Calculated properties

Q: What does r2SCAN+rVV10 shifted to the HSE06 gap give for C₁₈H₁₃Cl₂NO₂ in P1̄, no. 2?
A: The lowest photon energy with direct absorption coefficient α_dir ≥ 1 μm⁻¹ is 3.67 eV, the calculated absorption onset relative to the band gap is 0.07 eV, the lowest photon energy with direct absorption coefficient α_dir ≥ 10 μm⁻¹ is 3.77 eV, the direct contribution to the absorption coefficient at 589 nm is 0.00 per μm and the limiting efficiency of a 0.5-micrometre-thick solar cell based on the direct absorption spectrum is 0.6 %.

Task: estimate the r2SCAN with spin–orbit coupling result for Sr₃As₂ in Pnma, no. 62 (remark: The undoped crystal's own electrons and holes change the coefficient by 10 μV/K or more up to 10¹⁸ per cm³ at 900 K, and the second set's often at heavier doping and lower temperature too. Those values hang on the gap, and on giving electrons and holes the same relaxation time. r2SCAN usually makes a gap too narrow).
Answer: thermopower S (undoped, a direction, 600 K) -418 μV K⁻¹, thermopower S (undoped, a direction, 900 K) -333 μV K⁻¹, undoped b-axis Seebeck coefficient at 600 K -349 μV K⁻¹ and undoped b-axis Seebeck coefficient at 900 K -144 μV K⁻¹

Task: estimate the r2SCAN+rVV10 result for C₄H₅LiO₆ in P2₁, no. 4.
Answer: number of electrons in occupied 1s states per H atom 0.5, H 1s-band center vs. VBM (occupied states) -6.07 eV, number of electrons in occupied 2p states per C atom 2.2, C 2p-band center vs. VBM (occupied states) -5.67 eV, number of electrons in occupied 2p states per O atom 4.8 and O 2p-band center vs. VBM (occupied states) -3.44 eV

Q: What does G0W0 from r2SCAN give for IrHf₃ in I4̄2m, no. 121?
A: The hot-electron lifetime at 2 eV (G0W0) is 4.88 fs, the G0W0 electron inelastic mean free path at 2 eV is 0.7 nm, the G0W0 electron inelastic mean free path at 5 eV is 0.3 nm, the G0W0 quasiparticle lifetime of holes 2 eV below the Fermi level is 2.7 fs and the hole λ_inel (2 eV, G₀W₀) is 0.8 nm.